Computed values

Nb₅Co [Cmmm] / r2SCAN / unit cell volume 199.9 Å³ / number of atoms in the cell 12
RbAgNa2SeS [Imm2] / HSE06 / conventional cell volume 642.3 Å³ / number of atoms in the cell 24
InAl₃N₂P₂ [P3m1] / LDA / unit cell volume 125.5 Å³ / number of atoms in the cell 8
Na₄H₃F [I4/mmm] / r2SCAN / unit cell volume (16 atoms) 212.0 Å³
MgHg2Cd8RhS12 [P1] / r²SCAN+rVV10 / cell volume V (Z = 1) 587.8 Å³
InRhBr₆ [C2] / HSE06+D3 / unit cell volume 477.5 Å³ / number of atoms in the cell 16
TiTaAlC [P3̄m1] / r2SCAN / unit cell volume 112.6 Å³ / number of formula units Z 2
BaSrNp₂N₆ [I222] / r2SCAN / unit-cell volume 308.6 Å³ / number of formula units Z 2